| Compound | Space group | Method | Absorption of a small sphere in water (400 to 700 nm) [μm²/μm³] | Absorption of a small sphere in water (700 to 1350 nm) [μm²/μm³] |
|---|---|---|---|---|
| LaPd₆Al₁₂ | R3̄m | r2SCAN meta-GGA | 12 | 4.4 |
| SrCdGe | Pnma | r2SCAN meta-GGA | 10 | 2.2 |
| Sc2CoCu | P4/mmm | r2SCAN meta-GGA | 19 | 9.1 |
| Ba₃Cu₉Zn₂ | Immm | r2SCAN meta-GGA | 26 | 5.0 |
| Ca₂Pt₂Si | Fdd2 | r2SCAN meta-GGA | 24 | 5.2 |
| Ca₄BiAsN | Cmcm | r2SCAN+rVV10 | 1.7 | 19 |
| Pd₂PbBi | Cm | r2SCAN meta-GGA | 14 | 3.6 |
| Ca₂AuIn₈ | P4/mmm | r2SCAN meta-GGA | 12 | 2.4 |
| HfFe4Ga | F-43m | r2SCAN meta-GGA | 14 | 4.8 |
| CaMgPtGa₂ | Imm2 | r2SCAN meta-GGA | 21 | 5.5 |
| SrPdZn₂ | R3̄m | r2SCAN meta-GGA | 36 | 4.2 |
| Mg₃Zr₂Ga₃ | Pmmm | r2SCAN meta-GGA | 14 | 5.5 |
| ZrPd2Zn3 | P4mm | r2SCAN meta-GGA | 24 | 4.6 |
| La₃Ir₂Ga₃ | Cmcm | r2SCAN meta-GGA | 16 | 6.1 |
| ScPtAl₄ | Cmcm | r2SCAN meta-GGA | 12 | 4.0 |
| La₃MgO | Pmmm | r2SCAN+rVV10 | 28 | 5.6 |
| TiNbAlC | P3̄m1 | r2SCAN meta-GGA | 13 | 5.2 |
| MgZr4Rh5 | P4/mmm | r2SCAN meta-GGA | 16 | 6.5 |
| CaIrGa3 | I4mm | r2SCAN meta-GGA | 24 | 3.8 |
| Ta₆CrAl | Pm3̄ | r2SCAN meta-GGA | 12 | 3.0 |
| SrAg₄In₂Al | R3̄m | r2SCAN meta-GGA | 15 | 3.7 |
| Pd4Cu3As2 | P-3m1 | r2SCAN meta-GGA | 19 | 6.3 |
| TiNb₆Pt | Amm2 | r2SCAN meta-GGA | 13 | 2.7 |
| Y₄CoRh₃ | P4/mmm | r2SCAN meta-GGA | 21 | 6.4 |